Computed values

Fe5Sn [No. 65] was studied in DFT (r2SCAN), where its plasma frequency equals 5.53 eV, its rms Fermi velocity equals 4.69 ×10⁵ m/s, its resistivity times mean free path equals 10.3 ×10⁻¹⁶ Ω m², its lowest plasma frequency equals 5.49 eV, its highest plasma frequency equals 5.58 eV and its resistivity times mean free path along best axis equals 9.80 ×10⁻¹⁶ Ω m². BaIrSn3 [I4mm] was studied in DFT (r2SCAN), where its plasma frequency equals 3.51 eV, its rms Fermi velocity equals 6.07 ×10⁵ m/s, its resistivity times mean free path equals 25.3 ×10⁻¹⁶ Ω m², its lowest plasma frequency equals 3.19 eV, its highest plasma frequency equals 4.08 eV and its resistivity times mean free path along best axis equals 19.1 ×10⁻¹⁶ Ω m². MgRu6As4 [No. 187] was studied in DFT (r2SCAN), where its plasma frequency equals 3.11 eV, its rms Fermi velocity equals 3.60 ×10⁵ m/s, its resistivity times mean free path equals 19.2 ×10⁻¹⁶ Ω m², its lowest plasma frequency equals 2.69 eV, its highest plasma frequency equals 3.81 eV and its resistivity times mean free path along best axis equals 12.1 ×10⁻¹⁶ Ω m². LaYAu3 [No. 63] was studied in DFT (r2SCAN), where its plasma frequency equals 3.48 eV, its rms Fermi velocity equals 3.76 ×10⁵ m/s, its resistivity times mean free path equals 16.8 ×10⁻¹⁶ Ω m², its lowest plasma frequency equals 2.75 eV, its highest plasma frequency equals 3.99 eV and its resistivity times mean free path along best axis equals 12.7 ×10⁻¹⁶ Ω m². Within DFT (r2SCAN), Sc2Pd4Al3 [Cmce] is found to have a plasma frequency of 3.23 eV, a rms Fermi velocity of 3.69 ×10⁵ m/s, a resistivity times mean free path of 19.2 ×10⁻¹⁶ Ω m², a lowest plasma frequency of 2.99 eV, a highest plasma frequency of 3.37 eV and a resistivity times mean free path along best axis of 18.0 ×10⁻¹⁶ Ω m². YHfNi2Al4 [Amm2] was studied in DFT (r2SCAN), where its plasma frequency equals 3.31 eV, its rms Fermi velocity equals 5.05 ×10⁵ m/s, its resistivity times mean free path equals 25.0 ×10⁻¹⁶ Ω m², its lowest plasma frequency equals 1.84 eV, its highest plasma frequency equals 3.91 eV and its resistivity times mean free path along best axis equals 17.7 ×10⁻¹⁶ Ω m². CrTi3Se6 [No. 148] was studied in DFT (r2SCAN), where its plasma frequency equals 1.92 eV, its rms Fermi velocity equals 2.50 ×10⁵ m/s, its resistivity times mean free path equals 34.9 ×10⁻¹⁶ Ω m², its lowest plasma frequency equals 0.90 eV, its highest plasma frequency equals 2.26 eV and its resistivity times mean free path along best axis equals 25.5 ×10⁻¹⁶ Ω m². Zr2ZnIn3 [Cmmm] was studied in DFT (r2SCAN), where its plasma frequency equals 4.23 eV, its rms Fermi velocity equals 5.91 ×10⁵ m/s, its resistivity times mean free path equals 16.7 ×10⁻¹⁶ Ω m², its lowest plasma frequency equals 3.58 eV, its highest plasma frequency equals 4.89 eV and its resistivity times mean free path along best axis equals 12.9 ×10⁻¹⁶ Ω m². LaY11 [P6/mmm] was studied in DFT (r2SCAN), where its plasma frequency equals 2.02 eV, its rms Fermi velocity equals 2.21 ×10⁵ m/s, its resistivity times mean free path equals 27.9 ×10⁻¹⁶ Ω m², its lowest plasma frequency equals 1.53 eV, its highest plasma frequency equals 2.75 eV and its resistivity times mean free path along best axis equals 16.0 ×10⁻¹⁶ Ω m². Within DFT (r2SCAN), Co3PdAl4 [No. 123] is found to have a plasma frequency of 4.15 eV, a rms Fermi velocity of 5.24 ×10⁵ m/s, a resistivity times mean free path of 16.4 ×10⁻¹⁶ Ω m², a lowest plasma frequency of 3.84 eV, a highest plasma frequency of 4.29 eV and a resistivity times mean free path along best axis of 15.1 ×10⁻¹⁶ Ω m². CoPt3Te8 [No. 12] was studied in r²SCAN+rVV10, where its plasma frequency equals 3.44 eV, its rms Fermi velocity equals 7.83 ×10⁵ m/s, its resistivity times mean free path equals 35.4 ×10⁻¹⁶ Ω m², its lowest plasma frequency equals 2.93 eV, its highest plasma frequency equals 3.69 eV and its resistivity times mean free path along best axis equals 31.9 ×10⁻¹⁶ Ω m². La2Y4Sb3N2 [No. 139] was studied in r²SCAN+rVV10, where its plasma frequency equals 2.51 eV, its rms Fermi velocity equals 3.35 ×10⁵ m/s, its resistivity times mean free path equals 31.2 ×10⁻¹⁶ Ω m², its lowest plasma frequency equals 0.65 eV, its highest plasma frequency equals 3.05 eV and its resistivity times mean free path along best axis equals 21.6 ×10⁻¹⁶ Ω m². Within DFT (r2SCAN), RhZn2In [No. 119] is found to have a plasma frequency of 5.28 eV, a rms Fermi velocity of 7.60 ×10⁵ m/s, a resistivity times mean free path of 13.7 ×10⁻¹⁶ Ω m², a lowest plasma frequency of 4.42 eV, a highest plasma frequency of 5.66 eV and a resistivity times mean free path along best axis of 12.0 ×10⁻¹⁶ Ω m². Within DFT (r2SCAN), Y3Ag2Ga [No. 164] is found to have a plasma frequency of 3.66 eV, a rms Fermi velocity of 4.14 ×10⁵ m/s, a resistivity times mean free path of 16.3 ×10⁻¹⁶ Ω m², a lowest plasma frequency of 3.43 eV, a highest plasma frequency of 3.77 eV and a resistivity times mean free path along best axis of 15.3 ×10⁻¹⁶ Ω m². La2PdCu [P21/m] was studied in DFT (r2SCAN), where its plasma frequency equals 3.83 eV, its rms Fermi velocity equals 3.90 ×10⁵ m/s, its resistivity times mean free path equals 14.1 ×10⁻¹⁶ Ω m², its lowest plasma frequency equals 3.56 eV, its highest plasma frequency equals 4.23 eV and its resistivity times mean free path along best axis equals 11.1 ×10⁻¹⁶ Ω m². La4B2N5 [No. 12] was studied in DFT (r2SCAN), where its plasma frequency equals 1.98 eV, its rms Fermi velocity equals 4.54 ×10⁵ m/s, its resistivity times mean free path equals 57.8 ×10⁻¹⁶ Ω m², its lowest plasma frequency equals 1.04 eV, its highest plasma frequency equals 2.79 eV and its resistivity times mean free path along best axis equals 29.3 ×10⁻¹⁶ Ω m².